Simulation summary

Calculations on HfTiFe in Imma with DFT-r2SCAN yield a free-carrier plasma frequency of 2.80 eV, a r.m.s. Fermi speed of 3.32 ×10⁵ m/s, a figure of merit ρ0λ of 22.4 ×10⁻¹⁶ Ω m², a minimum unscreened plasma frequency of 2.28 eV, a Drude plasma energy (maximum over directions) of 3.29 eV and a ρ × λ (best axis) of 16.2 ×10⁻¹⁶ Ω m². With MACE-MPA-0 (machine-learned potential), we obtain for Cd2SnSSe2 in P3m1 a lowest zone-center optical phonon frequency (negative if imaginary) of 36.61 cm^-1. Calculations on V5O12 in C2 with r2SCAN+U yield a calculated band gap Eg of 0.8 eV. With r2SCAN+rVV10, we obtain for Ag4BaTe3 in P4/mmm an in-plane (ab) hole effective mass of 0.68 m₀ and an effective hole mass along the crystallographic c axis of 1.3 m₀. With r2SCAN+rVV10, we obtain for GeSiAsSe glass (atomic ratio Ge:Si:As:Se = 8:26:22:44) (remark: a learned potential made the glass) a material density of 3.752 g/cm^3, a Young's modulus of 20.925 GPa, an average coordination number Z of 2.890, a mean bond distance of 2.364 Å and an energy of formation from the elements of -0.208 eV/atom. With r2SCAN+rVV10, we obtain for P4/nmm LaOBr(001) deposited on Fm-3m Ir(100) (remark: this method missed its lab check) an ion-clamped dielectric constant of the film perpendicular to its plane of 4.27. With r2SCAN+U, we obtain for VZnSF5 in P-1 a B0 of 14 GPa. Calculations on a neutral In-site vacancy (V_In) in InPt5P in P4/mmm (In-rich conditions) with DFT-r2SCAN yield a formation energy before geometry optimization of 2.71 eV and a ΔM_tot of 0.0 Bohr magnetons. Calculations on Zn3PdZr2 in Fmmm with DFT-r2SCAN yield a product of resistivity and electron mean free path along the least favourable axis of 34.7 ×10⁻¹⁶ Ω m². With DFT-r2SCAN, we obtain for Co2La5B6 in R-3m a G of 57.2 GPa, a Young's modulus of 136 GPa, a Poisson's ratio (μ) of 0.19, a D_calc of 6.58 g/cm^3, a bulk modulus B of 68.4 GPa and an A^U of 1.2. With r2SCAN+U, we obtain for MgMn4O8 in P-1 a mean atomic volume of 11 Å3/atom. With DFT-r2SCAN, we obtain for In6AgSr2 in P-3m1 a real part of the relative permittivity at 633 nm of -12 and an imaginary dielectric function ε2(633 nm) of 14. Calculations on I4/mmm Ba3In2O6(001)/Pm-3m ScF3(100) with r2SCAN+rVV10 with HSE06 band edges yield a valence band offset (Ba3In2O6 relative to ScF3) of 3.44 eV and a conduction band offset (Ba3In2O6 relative to ScF3) of -3.24 eV. With r2SCAN+rVV10, we obtain for the 237Np Mössbauer spectrum of NpAg2Rb2Te4 in C2/m a Np IS vs. NpAl2 of 8 mm/s. Calculations on CaMgSi2O6 in C2/c with DFT-HSE06 yield a calculated band gap Eg of 6.4 eV. With DFT-r2SCAN, we obtain for Al4Ir5Mn in P4/mmm an average Bader charge of Mn of 0.96 e, an average Bader charge of Ir of -2.02 e and an average Bader charge of Al of 2.28 e. With DFT-r2SCAN, we obtain for lutetium carbodiimide in R32 a conduction-band density-of-states effective mass of 7.6 m₀, an effective density of states at the conduction band edge at 300 K of 5.2e+20 cm⁻³, an energy separation between the two lowest conduction bands of 0.13 eV, an effective mass of holes of 1.1 m₀, a hole DOS mass mdh of 2.4 m₀ and an effective density of states for holes at T = 300 K of 9.6e+19 cm⁻³. Calculations on Rb2AsP2 in Fmmm with r2SCAN+rVV10 shifted to the HSE06 gap yield a RI (long-wavelength limit) of 2.54, an electronic dielectric constant of 6.46, a refractive index n (λ = 589 nm) of 3.47, a double refraction at long wavelengths of 0.793, a Δn(589 nm) of 3.294 and a photon energy at which the direct absorption coefficient reaches 1 μm⁻¹ of 1.49 eV. Calculations on CaEuBi in I4/mmm with DFT-HSE06 yield a calculated Eg (direct) of 0.69 eV. Calculations on Ba5Mg18Si13 in P-62m with DFT-r2SCAN yield an occupation n_5p per Ba atom of 6.0, an EF-referenced center of mass of the occupied Ba 5p partial DOS of -13.93 eV, an occupation n_3p per Si atom of 4.3 and an EF-referenced center of mass of the occupied Si 3p partial DOS of -2.53 eV. Calculations on Pt3Sc2Mg2 in R-3m with DFT-r2SCAN yield a near-Fermi-level density of states (DOS, window half-width ≈ 0.2 eV) of 0.523 states/eV per atom. Calculations on Cmcm CaAg(010) deposited on R-3m Bi(0001) with r2SCAN+rVV10 yield a work of interfacial separation of 1.05 J m-2, a closest atomic contact across the interface of 2.85 Å and a work function difference (CaAg minus Bi) of -1.25 eV. With PBEsol+SOC, we obtain for tungsten digermanide in Pnma a TCR at 300 K of 0.38 % per K, an electrical resistivity at 77 K of 6.0 μΩ-cm, a 8 nm wire resistivity at 300 K along the best of three axes of 87 μΩ-cm, a 300 K current-weighted mean free path of conduction electrons of 15 nm, a transport relaxation time τtr (Drude model, 300 K) of 44 fs and a Wiedemann–Franz electronic thermal conductivity at 300 K of 16 W/(m·K). Calculations on CdCr3S4 in Pmn21 with DFT-r2SCAN yield a B0 of 47 GPa. With DFT-HSE06, we obtain for BiLuO4 in C2/c (at the lattice parameters of ScBiO4) a calculated band gap Eg of 2.5 eV. With r2SCAN+U, we obtain for MnInTeO6 in Pc an In quadrupolar coupling magnitude of 117 MHz, a maximum indium nuclear quadrupole resonance (NQR) frequency of 19.0 MHz, an EFG Vzz (Te) of -5.86 ×10²¹ V/m² and a η of the EFG at Te of 0.39. Calculations on TiHfN2 in R-3m with DFT-r2SCAN yield an occupation n_5d per Hf atom of 2.3, an EF-referenced center of mass of the occupied Hf 5d partial DOS of -5.06 eV, an occupation n_3d per Ti atom of 2.5, an EF-referenced center of mass of the occupied Ti 3d partial DOS of -3.60 eV, an occupation n_2p per N atom of 4.2 and an EF-referenced center of mass of the occupied N 2p partial DOS of -5.65 eV. With r2SCAN+U, we obtain for Cr2MgCuBa2F14 in C2/c a mean atomic volume of 13 Å3/atom. Calculations on CuCs2Cl5 in I4mm with r2SCAN+rVV10 yield an in-plane (ab) hole effective mass of 3.2 m₀ and an effective hole mass along the crystallographic c axis of 1.5 m₀. Calculations on Fe15Ti2Y2 in R-3m with DFT-r2SCAN yield a magnetization M of 1.8 μB per atom. Calculations on Ir3Ba2SbO12 in C2 with DFT-r2SCAN yield a maximum integrated spin magnetization within an atomic sphere of 0.65 Bohr magnetons. With WC, we obtain for AlAuSr2 in R3m a calculated band gap Eg of 0.0 eV.